{"formula": "ScBiSbInO6", "sg": "R3", "case": "at 4 GPa", "xc": "r²SCAN", "softest optical mode frequency at q = 0 (negative if unstable) [1/cm]": 88.72, "mean clamped-ion dielectric constant": 5.097, "n∞ (orientational average)": 2.258, "linear birefringence (e-ray index minus o-ray index)": -0.103}
{"formula": "CuRu4Ta3", "sg": "Pmmm", "xc": "r²SCAN", "formation enthalpy [eV atom⁻¹]": -0.35}
{"formula": "Zr3CoS6", "sg": "R-3", "xc": "r²SCAN", "magnitude of e²qQ/h at the S site [MHz]": 5.05, "maximum sulfur nuclear quadrupole resonance (NQR) frequency [MHz]": 2.62}
{"formula": "Au2AgF8", "sg": "C2", "xc": "r²SCAN", "theoretical bandgap volume deformation potential αV [eV]": 1.47, "theoretical hydrostatic deformation potential of the lowest direct gap (dE/d ln V) [eV]": 2.01, "d ln μ/d ln V of the magnetic moment μ": 0.09}
{"formula": "Cd4HgS4Te", "sg": "Imm2", "case": "-2% biaxial strain in the (001) plane", "xc": "HSE06", "remark": "without LO-TO splitting", "highest-frequency Γ mode without LO–TO splitting [1/cm]": 286}
{"formula": "Ga2TeSe2", "sg": "Cc", "xc": "r2SCAN+rVV10", "average Ga vibrational frequency ωav [1/cm]": 170, "average Te vibrational frequency ωav [1/cm]": 114, "average Se vibrational frequency ωav [1/cm]": 142}
{"formula": "K4CoO4", "sg": "P42/nmc", "xc": "r2SCAN+U", "hull distance [meV atom⁻¹]": 20, "crystal density [g/cc]": 2.92}
{"formula": "CuBaAs", "sg": "P-6m2", "xc": "r²SCAN", "isotropic shear modulus μ (Hill approximation) [GPa]": 37.17, "VRH Young's modulus [GPa]": 91.59, "elastic tensor component C11 [GPa]": 119.3, "elastic tensor component C12 [GPa]": 35.38, "elastic tensor component C13 [GPa]": 25.49}
{"formula": "Cd5Li2O5", "sg": "Amm2", "case": "(010) surface", "xc": "r²SCAN", "specific surface energy [J/m2]": 0.83}
{"formula": "AgCeP4O12", "sg": "P21/c", "xc": "r2SCAN+U", "electric field gradient Vzz at Ag [×10²¹ V/m²]": 4.13, "η of the EFG at Ag": 0.32}
{"formula": "NbTi5C3N3", "sg": "P3m1", "xc": "PET-MAD-S 1.6 (machine-learned potential)", "softest optical mode frequency at q = 0 (negative if unstable) [1/cm]": 106.4}
{"formula": "ZnNi2Co", "sg": "P4/mmm", "xc": "r2SCAN+rVV10", "remark": "doubtful: it relaxed to a cell whose proportions differ from the given one's by over 8%; without LO-TO splitting", "highest-frequency Γ mode without LO–TO splitting [1/cm]": 290}